Calculations on V4N3 (space group I4/mmm) with MS-B86bl yield a density of states within about 0.2 eV of the Fermi energy of 0.570 states/eV per atom. Calculations on Y6C2N (space group C2/m) (-1.5% biaxial strain in the (010) plane) with r2SCAN yield a density of states within about 0.2 eV of the Fermi energy of 0.659 states/eV per atom, an energy difference ΔE with respect to the unstrained lattice of 5.257 meV atom⁻¹ and a half-trace of the in-plane stress tensor (compression negative) of -2.525 GPa. With PBEsol, we obtain for SrMgAgAl2 (010) (space group Imm2, #44) (9.0 Å film) (remark: doubtful) a density of states within about 0.2 eV of the Fermi energy of 0.648 states/eV per atom. With HISS, we obtain for Ta4Ir (space group I4/m, #87) a density of states within about 0.2 eV of the Fermi energy of 0.438 states/eV per atom. With r2SCAN, we obtain for a slab cut parallel to the (110) plane of Ir2CoZn (about 8 Å thick) a density of states within about 0.2 eV of the Fermi energy of 0.825 states/eV per atom, a spin polarization near the Fermi level of -19.72 % and a maximum atom-resolved spin moment of 2.001 Bohr magnetons. Calculations on TiMoCN (space group I-4m2, #119) (on the lattice of TiNbCN) with HSE03 yield a density of states within about 0.2 eV of the Fermi energy of 0.517 states/eV per atom. Calculations on Hf4CuGaC2 (space group P-6m2) with PBEsol yield a density of states within about 0.2 eV of the Fermi energy of 0.495 states/eV per atom, a polycrystalline shear modulus in the Voigt-Reuss-Hill approximation of 41.81 GPa, a Young's modulus (Voigt–Reuss–Hill average) of 114.8 GPa, a c11 of 295.1 GPa, a c12 of 88.34 GPa and a c13 of 92.34 GPa. With LDA, we obtain for Rh2CuAl (space group P2/m, #10) a density of states within about 0.2 eV of the Fermi energy of 0.620 states/eV per atom.